Calculated properties

K3Np2O7 (space group #2), Mössbauer hyperfine parameters of 237Np / DFT (r2SCAN) / average isomer shift relative to NpAl2: -47 mm/s
K3CaNp2O9 (space group #156), Mössbauer hyperfine parameters of 237Np / DFT (r2SCAN) / average isomer shift relative to NpAl2: -70 mm/s